{"compound": "AlSb(100) [F-43m]/InAs(100) [F-43m] junction, lattice match 3", "method": "HSE06", "remark": "this method missed its lab check", "conduction band offset (film relative to the substrate) [eV]": 1.51, "observed": "the interface of AlSb with InAs: conduction band offset = 1.35 eV (AlSb's edge is the higher, 300 K)"}